Computed values

r2SCAN run on Ca5Pd4In (P4/mmm) finished: reflectance at 450 nm = 49 %, reflectance at 550 nm = 63 %, reflectance at 633 nm = 72 %, reflectance at 650 nm = 73 %
r2SCAN+rVV10 run on As3Au3La2 (P63/mcm) finished: reflectance at 450 nm = 43 %, reflectance at 550 nm = 50 %, reflectance at 633 nm = 51 %, reflectance at 650 nm = 50 %
r2SCAN run on As2Ni4SbSr (P4/mmm) finished: reflectance at 450 nm = 39 %, reflectance at 550 nm = 49 %, reflectance at 633 nm = 59 %, reflectance at 650 nm = 60 %
r2SCAN run on Ni20AlB14 (Fm-3m) finished: reflectance at 450 nm = 44 %, reflectance at 550 nm = 52 %, reflectance at 633 nm = 56 %, reflectance at 650 nm = 56 %
r2SCAN run on Au2Cu2Pt (Cmmm) finished: reflectance at 450 nm = 54 %, reflectance at 550 nm = 60 %, reflectance at 633 nm = 62 %, reflectance at 650 nm = 62 %
r2SCAN+rVV10 run on GaIn2Te4 (I-42m) finished: reflectance at 450 nm = 38 %, reflectance at 550 nm = 32 %, reflectance at 633 nm = 31 %, reflectance at 650 nm = 30 %
r2SCAN run on Ce2NOSe (P3m1) finished: reflectance at 450 nm = 31 %, reflectance at 550 nm = 33 %, reflectance at 633 nm = 30 %, reflectance at 650 nm = 29 %
r2SCAN run on TaCrSi (P-62m) finished: reflectance at 450 nm = 60 %, reflectance at 550 nm = 56 %, reflectance at 633 nm = 57 %, reflectance at 650 nm = 57 %
r2SCAN run on Ta5W4Ru (P4/mmm) finished: reflectance at 450 nm = 51 %, reflectance at 550 nm = 53 %, reflectance at 633 nm = 58 %, reflectance at 650 nm = 59 %
r2SCAN run on Ca4Ni3Zn (Pmm2) finished: reflectance at 450 nm = 54 %, reflectance at 550 nm = 53 %, reflectance at 633 nm = 53 %, reflectance at 650 nm = 53 %
r2SCAN run on Sc2NiGe (P21/m) finished: reflectance at 450 nm = 46 %, reflectance at 550 nm = 51 %, reflectance at 633 nm = 52 %, reflectance at 650 nm = 53 %
r2SCAN run on Ge2RhY2 (C2/m) finished: reflectance at 450 nm = 43 %, reflectance at 550 nm = 42 %, reflectance at 633 nm = 46 %, reflectance at 650 nm = 47 %
r2SCAN run on NSSc4Se2 (P2/m) finished: reflectance at 450 nm = 25 %, reflectance at 550 nm = 29 %, reflectance at 633 nm = 36 %, reflectance at 650 nm = 38 %
r2SCAN run on AuInLaPd (R3m) finished: reflectance at 450 nm = 35 %, reflectance at 550 nm = 43 %, reflectance at 633 nm = 56 %, reflectance at 650 nm = 59 %
r2SCAN run on AgCuMg2 (P4/mmm) finished: reflectance at 450 nm = 82 %, reflectance at 550 nm = 79 %, reflectance at 633 nm = 72 %, reflectance at 650 nm = 71 %
r2SCAN+rVV10 run on AuCsORb2 (P4/mmm) finished: reflectance at 450 nm = 14 %, reflectance at 550 nm = 12 %, reflectance at 633 nm = 11 %, reflectance at 650 nm = 11 %
r2SCAN+rVV10 run on TlSe-type InGaSe2 (I4/mcm) finished: reflectance at 450 nm = 34 %, reflectance at 550 nm = 33 %, reflectance at 633 nm = 30 %, reflectance at 650 nm = 29 %
r2SCAN run on Hf2RhCu (P4/mmm) finished: reflectance at 450 nm = 37 %, reflectance at 550 nm = 50 %, reflectance at 633 nm = 57 %, reflectance at 650 nm = 58 %
r2SCAN run on NiRhSc2 (P4/mmm) finished: reflectance at 450 nm = 31 %, reflectance at 550 nm = 36 %, reflectance at 633 nm = 50 %, reflectance at 650 nm = 52 %
r2SCAN+rVV10 run on K2PdSe4V (Fddd) finished: reflectance at 450 nm = 28 %, reflectance at 550 nm = 29 %, reflectance at 633 nm = 28 %, reflectance at 650 nm = 29 %
r2SCAN run on Sr3Rh4Pb13 (Pm-3n) finished: reflectance at 450 nm = 54 %, reflectance at 550 nm = 57 %, reflectance at 633 nm = 62 %, reflectance at 650 nm = 63 %
r2SCAN run on Au3Cu4In (Pmma) finished: reflectance at 450 nm = 55 %, reflectance at 550 nm = 68 %, reflectance at 633 nm = 80 %, reflectance at 650 nm = 81 %
r2SCAN run on Ag2LaMg2Sn2 (R-3m) finished: reflectance at 450 nm = 55 %, reflectance at 550 nm = 49 %, reflectance at 633 nm = 49 %, reflectance at 650 nm = 49 %
r2SCAN run on Sc4AuC2Sb (P-6m2) finished: reflectance at 450 nm = 52 %, reflectance at 550 nm = 50 %, reflectance at 633 nm = 45 %, reflectance at 650 nm = 44 %